Simulation summary

With r²SCAN, we obtain for InBO2 (P41, #76) an in-plane (ab) electron effective mass of 2.1 m₀ and an electron effective mass along the c axis of 0.47 m₀.

With r²SCAN, we obtain for FeRhPt (Cmcm, #63) a density of states at the Fermi level of 0.62 per eV per atom.

With HSE06, we obtain for CrWN2 (Cm, #8) (-2.25% biaxial strain in (001), no Poisson relaxation) a calculated band gap of 0.00 eV.

Calculations on Pm-3m TiIr3(100) on P42/nmc HfO2(001) with r²SCAN+rVV10 with HSE06 band edges (remark: this method failed a lab check: a barrier's change between two metals on one substrate) yield an electron injection barrier of 1.51 eV and a hole injection barrier of 4.80 eV.

Calculations on K2Sc2As2O (I4/mmm, #139) with r²SCAN yield a VB1–VB2 splitting of 0.25 eV.

Calculations on the (01-12) surface of PdHfF6 (R-3, #148) (F-terminated, with 2 F beneath) with r²SCAN yield a site-projected magnetic moment of the outermost Pd atoms of 1.41 μB.

Calculations on Ti5Pd4Zn (Pmmm, #47) with r²SCAN yield an E_form of -0.48 eV/atom.

Calculations on Si on Hf's site next to Y on Hf's site in monoclinic HfO2 (P21/c) with PBE0 (remark: some electrons of Si_Hf–Y_Hf(-2) may be the host's own) yield a complex binding energy (energy released on pairing) for (Si_Hf-Y_Hf)^-2 from Si_Hf^-1 + Y_Hf^-1 of 0.08 eV.

Calculations on K3Np2VSe6 (C2/m, #12) with r²SCAN+rVV10 yield an E_hull of 24 meV per atom, a cohesive energy of 4.39 eV/atom, a D_calc of 5.54 g/cm³ and a formation enthalpy with spin-orbit coupling of -1.558 eV/atom.

Calculations on CsMnI2Cl (P4/mmm, #123) with r²SCAN+U+rVV10 yield a V/N of 34.7 Å^3/atom.

Calculations on C49-titanium disilicide with RPBE yield a DFT-RPBE adsorption energy E_ads of H of -0.14 eV, a DFT-RPBE adsorption energy E_ads of Cl of -1.24 eV and a ΔE_H* − ΔE_Cl* (RPBE) of 1.10 eV.

Calculations on C2/m Nb2Se(100) on Pnma SrSnO3(001) with r²SCAN+rVV10 with HSE06 band edges (remark: this method failed a lab check: a barrier's change between two metals on one substrate) yield an electron injection barrier of -0.24 eV and a hole injection barrier of 3.81 eV.